| Formula | Symmetry | System | Method | Result |
|---|---|---|---|---|
| SrNbVO6 | #2 | - | DFT (r2SCAN) | magnetic moment 0.00 μB per atom |
| Sr(OH)I | #12 | - | r²SCAN shifted to the HSE06 gap | absorption threshold for vertical transitions at α = 1 μm⁻¹ 5.10 eV; theoretical absorption edge offset above E_g 0.17 eV; absorption threshold for vertical transitions at α = 10 μm⁻¹ 5.83 eV; direct absorption coefficient at 589 nm 0.00 per μm; photovoltaic efficiency limit of a 0.5 μm film from direct optical transitions 0.0 % |
| La6UO12 | R-3 | at 300 K | DFT (r2SCAN) | upper cut-off frequency enclosing 50% of the integrated spectral thermal conductivity κ(ω) 52 cm-1; upper cut-off frequency enclosing 90% of the integrated spectral thermal conductivity κ(ω) 114 cm-1 |
| Fm-3m BaF2(111) on P-3m1 CaI2(0001) | - | - | r²SCAN+rVV10 | interfacial work of separation 0.259 J/m2; shortest interatomic distance across the interface 3.64 Å; interface dipole potential step ΔV -0.00927 eV |